Ga₂Pt₂LaCa (space group P3̄m1, No. 164) by r2SCAN → permittivity at 633 nm (ε1) -5.6, permittivity at 633 nm (ε2) 8.5
Sr₂NaSbBr₈ (space group P2/m, No. 10) by r2SCAN+rVV10 shifted to the HSE06 gap → onset of direct absorption at 1 per μm 3.33 eV, calculated onset above band gap 0.01 eV, onset of direct absorption at 10 per μm 3.64 eV, direct absorption at 589 nm 0.00 per μm, efficiency of an ideal solar cell 0.5 μm thick by direct absorption 2.1 %
MgCa₄Sr₃ (space group P4/mmm, No. 123) by r2SCAN → bulk modulus 16 GPa
Au₃Lu₂Y (space group P4/mmm, No. 123) by WC → reflectance at 589 nm 49.44 %, refractive index at 589 nm 1.472, refractive index at 193 nm 1.745, extinction coefficient at 193 nm 2.029
InBi₃Tl₄S₈ (space group R3̄m, No. 166) by r2SCAN+rVV10 → field gradient Vzz (Bi) 2.88 ×10²¹ V/m², field gradient's asymmetry (Bi) 0.17, quadrupole coupling size (Bi) 29.4 MHz, highest NQR line (Bi) 4.88 MHz, field gradient Vzz (In) 1.39 ×10²¹ V/m², field gradient's asymmetry (In) 0.00
Ba3SrZn2W2O12 (space group R3m) by r2SCAN → electron density of states mass 3.8 m_e, effective density of conduction states at 300 K 1.9e+20 per cm³, distance to the next conduction band 0.21 eV, hole mass 0.93 m_e, hole density of states mass 9.6 m_e, effective density of valence states at 300 K 7.5e+20 per cm³
ordered Sb₂Se₀.₇₅S₂.₂₅ (space group P1̄, No. 2) by r2SCAN+rVV10 → rms displacement at 298 K (Sb, a) 0.119 Å, rms displacement at 298 K (Sb, b) 0.144 Å, rms displacement at 298 K (Sb, c) 0.124 Å, rms displacement at 298 K (Se, a) 0.112 Å, rms displacement at 298 K (Se, b) 0.115 Å, rms displacement at 298 K (Se, c) 0.115 Å
Cu2CdSiSe4 (space group Pmn21) by r2SCAN → bulk modulus 66 GPa
Al₅Au₂Y (space group Immm, No. 71) by r2SCAN → nearest neighbours (Au–Al) 2.53 Å, nearest neighbours (Y–Au) 3.08 Å
NbTa₂Zr (space group P4/mmm, No. 123) by r2SCAN → bulk modulus 151 GPa
MgZn2WN4 (space group I-42m), at 300 K by r2SCAN → frequency below which heat is carried in 100 nm grains (50%) 88 cm-1, frequency below which heat is carried in 100 nm grains (90%) 147 cm-1
B2 NiMn (space group Pm-3m), +1.5% uniaxial strain along [001] by MEAM (force field) → lowest optical phonon at the zone centre (negative if imaginary) 309.1 cm⁻¹
SnTi₃O₈ (space group P2, No. 3), conduction electrons by HSE06 with spin–orbit coupling → Seebeck coefficient at 900 K (doping 1e+18 per cm³) -715 μV/K, Seebeck coefficient at 900 K (doping 1e+19 per cm³) -517 μV/K, Seebeck coefficient at 900 K (doping 1e+20 per cm³) -322 μV/K, Seebeck coefficient at 900 K (doping 1e+21 per cm³) -151 μV/K
GaNiRu₂ (space group P4/mmm, No. 123) by PBEsol → density of states within about 0.2 eV of the Fermi level 0.960 states/eV per atom, mean Fermi velocity 3.573 10⁵ m/s, shear modulus (Hill average) 111.3 GPa, Young's modulus (Hill average) 291.6 GPa, elastic constant C11 452.3 GPa, elastic constant C12 93.88 GPa
C10H5F5Fe (space group P21/m) by r2SCAN+rVV10 → electron density of states mass 9.3 m_e, effective density of conduction states at 300 K 7.1e+20 per cm³, distance to the next conduction band 0.00 eV, hole density of states mass 40 m_e, effective density of valence states at 300 K 6.3e+21 per cm³, distance to the next valence band 0.00 eV
AgAlS2 (space group Pna21), at 300 K by r2SCAN → lattice thermal conductivity 1.0 W/(m K), isotopically pure lattice thermal conductivity 1.0 W/(m K), lattice thermal conductivity in 100 nm grains 0.79 W/(m K), lattice thermal diffusivity 0.60 mm²/s, isochoric heat capacity 1.71 MJ/(m³ K), heat capacity weighted anharmonic linewidth percent of frequency 4.0
Rh₇Mg₄As₆ (space group Im3̄m, No. 229), (111)-oriented surface by r2SCAN → surface energy 1.15 J/m²
AlGa₄P₃NSb (space group Cm, No. 8) by r2SCAN+SOC (remark: doubtful: it includes the strain energy of another functional's geometry) → energy of mixing from Ga4AlP4Sb and Ga4AlN4Sb in the Imm2 structure 49.48 meV/atom
ordered LaPd₂As₁.₅P₀.₅ (space group P4̄m2, No. 115) by r2SCAN (remark: metallic, and in good metals electrons carry most of the heat) → bulk over shear modulus 2.88, longitudinal sound speed 4.61 km/s, transverse sound speed 2.25 km/s, mean sound speed 2.52 km/s, Debye temperature 280 K, minimum lattice thermal conductivity 0.70 W/(m K)
Ti₃Y₄O₁₂ (space group P1̄, No. 2) by r2SCAN → mean Bader charge (Y) 2.25 e, mean Bader charge (Ti) 2.29 e, mean Bader charge (O) -1.32 e
SnIn₂MnO₆ (space group R3̄, No. 148) by r2SCAN+U → shear modulus 56.4 GPa, Young's modulus 146 GPa, Poisson ratio 0.29, density 6.35 g/cm³, hydrostatic bulk modulus 101 GPa, universal anisotropy index 1.5
Mg₂BaSi₂O₇ (space group C2/c, No. 15), (001)-oriented surface, MgO-terminated, with O beneath, from the bulk band edges by HSE06 → surface electron affinity 0.63 eV
Cs2LiNbS4 (space group P-1) by r2SCAN+rVV10 → elastic constant (C44) 5.1 GPa, elastic constant (C55) 8.8 GPa, elastic constant (C66) 5.1 GPa, elastic constant (C14) 0.6 GPa, elastic constant (C15) -0.7 GPa, elastic constant (C16) 0.9 GPa
AlYF₆ (space group Fm3̄m, No. 225), substitutional oxygen on the fluorine site by r2SCAN with HSE06 band edges → unpaired electrons (charge +1) 2, unpaired electrons (charge 0) 1, unpaired electrons (charge -1) 0.00